DFT results

AgInSn (#38) was studied in PET-OMat-S (machine-learned potential) (remark: doubtful: it relaxed to a cell whose proportions differ from the given one's by over 8%), where its unit cell volume (6 atoms) equals 143.5 Å³.
CoNiAl$_{12}$ (#2) was studied in PET-OMAD-S (machine-learned potential), where its unit cell volume (Z = 1) equals 212.1 Å³.
Within PET-OMAD-S (machine-learned potential), Y$_6$SiC$_2$Pb (#123) is found to have a unit cell volume of 221.7 Å³ and a number of atoms in the cell of 10.
Sc$_3$Au$_4$Zn$_2$ (#12) was studied in DFT-r2SCAN, where its unit cell volume (18 atoms) equals 328.3 Å³.
Within HSEsol, Al$_5$PtNi$_2$ (#139) is found to have a unit cell volume (Z = 2) of 208.4 Å³.
Within HSE12, Li3LuAs2 (P-3m1) is found to have a unit cell volume of 101.0 Å³, a number of atoms in the cell of 6 and a volume per atom of 16.83 Å³.
Ni$_3$Zn$_4$ (#12) was studied in MACE-MPA-0 (machine-learned potential), where its unit cell volume (14 atoms) equals 203.9 Å³.
Within DFT-HSE06, BaMgAsF (#129) is found to have a unit cell volume (Z = 2) of 186.1 Å³ and a volume per atom of 23.26 Å³.
In2Ge2ScGaSe6 (C2) was studied in PET-MAD-S 1.6 (machine-learned potential), where its unit cell volume (24 atoms) equals 581.8 Å³.
Cs$_2$MnCl$_4$ (#139) was studied in DFT-HSE06 (remark: not the ground state), where its unit cell volume equals 457.8 Å³ and its number of formula units Z equals 2.
Within DFT-r2SCAN, Rb$_2$TeO$_2$F$_4$ (#87) is found to have a unit cell volume (Z = 2) of 340.4 Å³.
Within DFT-r2SCAN, cubic PbTiO$_3$ (#221) is found to have a unit cell volume (Z = 1) of 60.62 Å³.
Within HSE06+D3, SiCl$_3$ (#148) is found to have a unit cell volume (hexagonal axes, Z = 6) of 755.4 Å³.
Sr$_2$BeMoN$_4$ (#82) was studied in DFT-PBE, where its unit cell volume (Z = 2) equals 231.4 Å³.
Within RPBE, Mg$_2$Cd (#63) is found to have a unit cell volume (12 atoms) of 264.7 Å³.
SiZr3O8 (P-4m2) was studied in DFT-PBE, where its unit cell volume equals 132.5 Å³, its number of formula units Z equals 1 and its volume per atom equals 11.04 Å³.
RbMnVO$_4$ (#173) was studied in r2SCAN+rVV10, where its unit cell volume (Z = 8) equals 953.1 Å³.
Within r2SCAN+D4, demicheleite-(I) (BiSI) (Pnma) is found to have a unit cell volume of 377.4 Å³ and a number of formula units Z of 4.
Co$_6$HfZrTiSi$_6$ (#42) was studied in DFT-r2SCAN, where its unit cell volume equals 778.8 Å³ and its number of atoms in the cell equals 60.
Within DFT-r2SCAN, monoclinic ZnSiO$_3$ pyroxene is found to have a unit cell volume (Z = 8) of 443.6 Å³ and a volume per atom of 11.09 Å³.
MgCdPo$_2$ (#160) was studied in r2SCAN+rVV10, where its unit cell volume (hexagonal axes, 12 atoms) equals 444.4 Å³ and its volume per atom equals 37.03 Å³.
ReGe (#198) was studied in PET-OMat-S (machine-learned potential), where its unit cell volume (8 atoms) equals 121.0 Å³ and its volume per atom equals 15.12 Å³.
PbB2Se4 (I422) was studied in DFT-HSE06, where its unit cell volume equals 311.8 Å³ and its number of formula units Z equals 2.
Within PET-OMAD-S (machine-learned potential), SrCaZnAs$_2$ (#36) is found to have a unit cell volume of 486.5 Å³ and a number of atoms in the cell of 20.
MgTiZn (#129) was studied in DFT-r2SCAN, where its unit cell volume (Z = 2) equals 105.0 Å³.
Ta$_3$S$_2$ (#139) was studied in r2SCAN+rVV10, where its unit cell volume (Z = 2) equals 173.1 Å³.
Within DFT-r2SCAN, La$_2$RhPt$_3$As$_4$ (#115) is found to have a unit cell volume (10 atoms) of 195.2 Å³ and a volume per atom of 19.52 Å³.
K$_2$Hg$_3$Ge$_2$S$_8$ (#5) was studied in DFT-PBE, where its unit cell volume equals 840.5 Å³ and its number of atoms in the cell equals 30.
Within BEEF-vdW, LuAu2 (I4/mmm) is found to have a unit cell volume (Z = 2) of 125.3 Å³.
Within r2SCANh+SOC, Mg2Zn5S5Te2 (R3m) is found to have a unit cell volume (hexagonal axes) of 963.1 Å³ and a number of atoms in the cell of 42.
Within DFT (LDA), CoNiSi2 (Pmn21) is found to have a unit cell volume (Z = 2) of 90.92 Å³.
Within DFT-r2SCAN, YScS$_3$ (#62) is found to have a unit cell volume (Z = 4) of 426.2 Å³ and a volume per atom of 21.31 Å³.